DFT results

Formula; Space group; Method; Result
As1 Ba2 Bi1 Zn1; P2_1/m; HSE06; "calculated minimum direct energy gap 0.73 eV; calculated electronic band gap Eg with SOC included 0.54 eV; calculated minimum direct band gap with spin-orbit coupling 0.54 eV"
C22H30CoN12O8; P-1; HSE06; calculated minimum direct energy gap 4.16 eV
Ni1 O6 Rh1 Sr2; I4/m; HSE06; calculated minimum direct energy gap 1.28 eV
Na3CeAc2S6; C2/m; HSE06; calculated minimum direct energy gap 3.12 eV
O10 Th1 U4; C2; HSE06; calculated minimum direct energy gap 2.70 eV
Br6 I1 S1 Ti3; P3m1; r2SCAN+U+rVV10; "calculated minimum direct energy gap 1.39 eV; calculated electronic band gap Eg with SOC included 1.17 eV"
Be2 Cs1 O10 P3; C2/c; HSE06; "calculated minimum direct energy gap 7.70 eV; calculated electronic band gap Eg with SOC included 7.66 eV"
Mo1 O6 Sr3; R-3; HSE06; "calculated minimum direct energy gap 3.92 eV; calculated electronic band gap Eg with SOC included 3.91 eV"